Calculated properties

Crystal; Space group; Method; Remark; Magnetic moment [μ_B/atom]; experimental value
ordered Cs0.5K0.5RhTe2; R-3m; r²SCAN; -; 0.00; -
BeB2; Fmm2; r²SCAN; -; 0.00; -
TiCrAs2; P-3m1; r²SCAN; -; 0.00; -
KFeSi2O6; Fdd2; r2SCAN+U; -; 0.00; -
MnFeCoNi; Pmm2; PBE; not the ground state; 0.93; MnFeCoNi (fcc, Fm-3m): saturation moment per atom 0.19 μB (as-cast, not at 0 K)
Rb2TlPb3F9; P31m; r²SCAN; -; 0.00; -
Co3Ni; Imm2; r2SCAN+rVV10; -; 1.51; -
PdSeS; P21/c; rev-vdW-DF2; -; 0.00; -
Ca4BiSbO; I4mm; r²SCAN; -; 0.00; -
SnWO4; Cc; r²SCAN; -; 0.00; -
Al2Cr4S7; P1; r²SCAN; -; 0.00; -
LiNi2O4; P2/m; r²SCAN; the magnetic order is undecided; 0.14; -
La2SiO4I2; P21/c; r2SCAN+D4; -; 0.00; -
Na2Sr2O3; R-3m; r2SCAN+rVV10; -; 0.00; -
GeNbS2; P63/mmc; PBE; -; 0.00; -
AgNbMoO6; Cm; r²SCAN; -; 0.00; -
Ca12Ni2Sn3; I4/mmm; r²SCAN; -; 0.00; -
Li3AlH6; R-3; PBE; -; 0.00; -
LiFeCl3; P63/mmc; PBE; -; 0.00; -
CaGaGe; P63/mmc; PBEsol; -; 0.00; -
RbMg2As2H; P3m1; r²SCAN; -; 0.00; -
GaHf11N12; P-3m1; r²SCAN; -; 0.00; -
LiAg3O2; Ibam; r²SCAN; -; 0.00; -
LaYAl2O6; Pmc21; r²SCAN; -; 0.00; -
Li3VO4; P-43n; r2SCAN+U; -; 0.00; -
TiFe3N; P4/nmm; r²SCAN; -; 0.00; -
Li2BeGeO4; Pc; PBE; -; 0.00; -
BaPa2TiN5; Immm; r²SCAN; -; 0.00; -
AgI; Pnma; r²SCAN; -; 0.00; -
HfTaN3; Pmm2; r²SCAN; -; 0.00; -
LaMoN3; R3c; r²SCAN; -; 0.00; -
SrSnF6; R-3; r²SCAN; -; 0.00; -